DFT results

We ran r²SCAN+rVV10 on Pb7GeTe8 (Fm-3m) and found that its magnetic moment per formula unit is 0.00 μB.
We ran AM05+SOC on Sn₄Ru₆Pd (P3m1) and found that its magnetic moment per formula unit is 0.10 μB.
We ran PBE+U on HgFe₂N₂O₈ (Fddd) and found that its magnetic moment per formula unit is 0.00 μB.
We ran r²SCANh on delafossite LaCuO2 (R-3m) and found that its magnetic moment per formula unit is 0.00 μB.
When Pt₄Co₃Fe₃ (P3m1) is calculated with hybrid DFT (HSE06) (remark: another spin order may be lower), the magnetic moment per formula unit is 17.53 μB.
When Cu₂CaO₄ (Fmmm) is calculated with DFT (r2SCAN), the magnetic moment per formula unit is 0.00 μB.
When Ti₈O₁₅ (C2/m) is calculated with DFT (r2SCAN), the magnetic moment per formula unit is 0.48 μB.
When Ag2MnGe2O6 (Fdd2) is calculated with PBE+U (remark: another spin order may be lower), the magnetic moment per formula unit is 5.00 μB.
We ran r²SCAN+rVV10 on PuLi₂Rb₂Te₄ (C2/m) and found that its magnetic moment per formula unit is 0.00 μB.
We ran DFT (r2SCAN) on BiPt₂La₂ (P4/mbm) and found that its magnetic moment per formula unit is 0.00 μB.
When Cd₃LiCsO₄ (C2/m) is calculated with DFT (r2SCAN), the magnetic moment per formula unit is 0.00 μB.
We ran DFT (r2SCAN) on Cu₂KO₄ (Cmmm) and found that its magnetic moment per formula unit is 1.00 μB.
When PdAl2S4 (I4/m) is calculated with r²SCAN+rVV10, the magnetic moment per formula unit is 0.00 μB.
When PdTc₃Nb₄ (Im3̄m) is calculated with r²SCAN+rVV10, the magnetic moment per formula unit is 0.00 μB.
We ran r²SCAN+rVV10 on delafossite silver aluminate (R3̄m) and found that its magnetic moment per formula unit is 0.00 μB.
We ran DFT-LDA on MoHf₂Se₆ (C2/m) (remark: another spin order may be lower) and found that its magnetic moment per formula unit is 1.06 μB.
When NiScSi (Pnma) is calculated with DFT (r2SCAN), the magnetic moment per formula unit is 0.00 μB.
We ran PBE+U on In₁₁Ni₂Fe₄Gd₅ (Cmmm) (remark: another spin order may be lower) and found that its magnetic moment per formula unit is 29.17 μB.
We ran hybrid DFT (HSE06) on MnRb₂Br₄ (Fmmm) and found that its magnetic moment per formula unit is 0.00 μB.
When NpAgCl₆ (R3̄) is calculated with r²SCAN+rVV10, the magnetic moment per formula unit is 2.0 μB.
When In₃₂AgAs₇P₂₄ (Cmm2) is calculated with r²SCAN+rVV10, the magnetic moment per formula unit is 0.00 μB.
When Mg3Zr12N16 (Im-3m) is calculated with DFT (r2SCAN), the magnetic moment per formula unit is 0.00 μB.
We ran DFT (r2SCAN) on FeBaTeO₆ (P312) and found that its magnetic moment per formula unit is 2.00 μB.
When SnGdKTe₄ (P2₁) is calculated with r²SCAN+rVV10 (remark: the magnetic order is undecided), the magnetic moment per formula unit is 0.00 μB.